DFT results

KBaSr8Cu9P9 (space group R3m); r2SCAN+rVV10; ΔH_f: -0.89 eV atom⁻¹